Computed values

With r2SCAN + SOC, we obtain for GaCuTeSe [I212121, No. 24] (remark: The undoped crystal's own electrons and holes change the coefficient by 10 μV/K or more up to 10¹⁸ per cm³ at 600 K and up to 10¹⁹ at 900 K, and the second set's often at heavier doping and lower temperature too. Those values, of which some even have their sign reversed, hang on the gap, and on giving electrons and holes the same relaxation time. r2SCAN usually makes a gap too narrow. HSE06 gives these bands a gap of 1.09 eV) an intrinsic Seebeck coefficient along the c axis at room temperature of -587 μV/K, an intrinsic Seebeck coefficient along the c axis at 600 K of -284 μV/K and an intrinsic Seebeck coefficient along the c axis at 900 K of -194 μV/K. With HSE, we obtain for C18H13Br [P-1] a calculated bandgap of 4.12 eV.